First-principles data

| formula | symmetry | theory | result |
|---|---|---|---|
| NaFeP | P4/nmm | PET-OMat-S (machine-learned potential) | cell volume V 96.78 Å³; number of atoms in the cell 6; volume per atom 16.13 Å³ |
| NaO2Cl | C2/c | r²SCAN+rVV10 | cell volume V 227.2 Å³; number of formula units Z 4 |
| HfTi3Si3Ge | Pm | PET-OMAD-S (machine-learned potential) | cell volume V 123.0 Å³; number of atoms in the cell 8; volume per atom 15.37 Å³ |
| Pb4SnS2Se3 | R-3m | r2SCAN | cell volume V (hexagonal axes) 836.8 Å³; number of atoms in the cell 30 |
| C3H9ClGe | P21/m | PET-OMAD-S+D3(BJ) (machine-learned potential) | cell volume V (Z = 2) 289.9 Å³; volume per atom 10.35 Å³ |
| YAuO2 | P63/mmc | r2SCAN | cell volume V (Z = 2) 132.1 Å³; volume per atom 16.51 Å³ |
| Mg4SeSTe2 | I-4 | r2SCAN | cell volume V 458.1 Å³; number of formula units Z 2 |
| RbMo2O6 | Fd-3m | PET-OMat-S (machine-learned potential) | cell volume V (Z = 8) 1118 Å³; volume per atom 15.53 Å³ |
| Ti2CN | P3m1 | HSE06 | cell volume V 115.6 Å³; number of atoms in the cell 12 |
| Sn2CGe | R3m | LDA | cell volume V (hexagonal axes) 255.6 Å³; number of atoms in the cell 12 |
| Y3SbSe2 | Immm | r²SCAN+D3(BJ) | cell volume V 306.1 Å³; number of atoms in the cell 12 |
| sodium ozonide (NaO3) | P21 | optB88-vdW | cell volume V (Z = 2) 107.2 Å³; volume per atom 13.40 Å³ |
| NdTi2Co10 | Immm | PBE | cell volume V (Z = 2) 336.7 Å³ |
| MgY3N | Pm-3m | PBEsol+SOC | cell volume V 112.0 Å³; number of atoms in the cell 5 |
| silver selenate (Ag2SeO4) | Fddd | PBEsol | cell volume V 812.2 Å³; number of formula units Z 8 |
| Sc3Co6ZnIn2 | C2/m | PBEsol | cell volume V (Z = 2) 330.8 Å³ |
| MgCd2Zn3O6 | Cm | MACE-MPA-0 (machine-learned potential) | cell volume V 331.0 Å³; number of atoms in the cell 24; volume per atom 13.79 Å³ |
| Th4SnO6 | I4/mmm | r2SCAN | cell volume V 383.0 Å³; number of atoms in the cell 22 |
| NaAg2Be2F7 | R32 | r2SCAN | cell volume V (hexagonal axes, Z = 3) 445.0 Å³; volume per atom 12.36 Å³ |
| RbInPo | P21/m | r2SCAN | cell volume V 252.9 Å³; number of formula units Z 2 |
| KLa3Te4 | P63/mmc | r²SCAN+rVV10 | cell volume V 576.2 Å³; number of formula units Z 2 |
| Mg4Pt2PdAu | R-3m | r2SCAN | cell volume V (hexagonal axes, 24 atoms) 384.3 Å³ |
| B5N2Sb3 | Cm | r2SCAN | cell volume V (Z = 2) 260.6 Å³ |
| rock-salt cesium fluoride | - | revTPSS | cell volume V (Z = 4) 223.0 Å³ |